formula; space group; case; theory; result; expt.
Ba2MgBiAs; Cmc21; absolute temperature 300 K; r²SCAN+rVV10; "κ_lat (a axis) 2.8 W/m-K; κ_lat (b axis) 1.2 W/m-K; LTC along the c-axis 1.9 W/m-K"; -
TiSn2O6; P42/mnm; absolute temperature 300 K; r2SCAN meta-GGA; "κ_lat (a axis) 18 W/m-K; κ_lat (b axis) 18 W/m-K; LTC along the c-axis 21 W/m-K"; -
YH2Br; P-3m1; at 300 K; r²SCAN+rVV10; "κph 9.1 W/m-K; lattice contribution to thermal conductivity in the isotopically pure limit 9.2 W/m-K; lattice thermal conductivity including grain-boundary scattering (100 nm grains) 6.2 W/m-K; lattice contribution to the thermal diffusivity 5.8 mm²/s; heat capacity at constant volume (Cv) 1.58 MJ/(m³ K); anharmonic phonon line width in % of frequency (heat-capacity-weighted average) 1.3"; -
permingeatite (Cu3SbSe4); -; absolute temperature 300 K; r2SCAN meta-GGA; "κ_lat (a axis) 4.9 W/m-K; κ_lat (b axis) 4.9 W/m-K; LTC along the c-axis 4.2 W/m-K"; thermal conductivity 3 W/(m K) (stannite type, 298 K)
SrGe2O5; Cmce; absolute temperature 600 K; r2SCAN meta-GGA; "κph 1.8 W/m-K; lattice contribution to thermal conductivity in the isotopically pure limit 1.9 W/m-K; lattice thermal conductivity including grain-boundary scattering (100 nm grains) 1.7 W/m-K; lattice contribution to the thermal diffusivity 0.56 mm²/s; heat capacity at constant volume (Cv) 3.31 MJ/(m³ K); anharmonic phonon line width in % of frequency (heat-capacity-weighted average) 5.9"; -
BiInS3; P21/m; absolute temperature 300 K; r²SCAN+rVV10; "κ_lat (a axis) 1.3 W/m-K; κ_lat (b axis) 2.4 W/m-K; LTC along the c-axis 1.6 W/m-K"; -
orthorhombic lanthanum borate; -; absolute temperature 600 K; r2SCAN meta-GGA; "κph 2.2 W/m-K; lattice contribution to thermal conductivity in the isotopically pure limit 2.4 W/m-K; lattice thermal conductivity including grain-boundary scattering (100 nm grains) 2.0 W/m-K; lattice contribution to the thermal diffusivity 0.78 mm²/s; heat capacity at constant volume (Cv) 2.87 MJ/(m³ K); anharmonic phonon line width in % of frequency (heat-capacity-weighted average) 4.8"; -
Zn2Al2S5; P21; absolute temperature 300 K; r2SCAN meta-GGA; "κ_lat (a axis) 8.5 W/m-K; κ_lat (b axis) 10 W/m-K; LTC along the c-axis 7.7 W/m-K"; -